Within r²SCAN+U, monoclinic MgV4O8 (Cm, no. 8) is found to have a volume of 12 Å³/atom. Within GGA-PBEsol, monoclinic Zr4Si5Ge3 (Cm, no. 8) is found to have a volume of 17 Å³/atom. monoclinic BiAsN (C2/m, no. 12) was studied in r²SCAN+rVV10, where its volume equals 28 Å³/atom. tetragonal Y3Cu2B2N3 (I4/mmm, no. 139) was studied in r²SCAN, where its volume equals 12 Å³/atom. Within r²SCAN+U+rVV10, monoclinic RbKCoCl4 (P21/m, no. 11) is found to have a volume of 29 Å³/atom. Within DFT-LDA, perovskite SrFeO3 is found to have a volume of 11 Å³/atom. Within r²SCAN+SOC, In4GaP4Sb (Imm2) is found to have a volume of 26 Å³/atom. monoclinic Y12Bi3AsO28 (C2/m, no. 12) was studied in r²SCANh, where its volume equals 13 Å³/atom. orthorhombic LaRu2IrB2 (Cmmm, no. 65) was studied in r²SCAN, where its volume equals 14 Å³/atom. Within r²SCAN, CaCoSn2 (Cmcm) is found to have a volume of 21 Å³/atom. monoclinic BiTe2 (C2/m, no. 12) was studied in HSE12s, where its volume equals 36 Å³/atom. Within PET-MAD-S 1.6 (machine-learned potential), Cs2Pb2BrCl5 (Cm) is found to have a volume of 35 Å³/atom. Within r²SCAN, trigonal KNpMoO6 (P-31c, no. 163) is found to have a volume of 17 Å³/atom. tetragonal CrFeRh2 (I4/mmm, no. 139) was studied in r²SCAN, where its volume equals 13 Å³/atom. Within r²SCAN, hexagonal Y3Rh9Ga3Si2 (P-62m, no. 189) is found to have a volume of 16 Å³/atom. Within r²SCAN, ErAgS2 (I41md) is found to have a volume of 21 Å³/atom.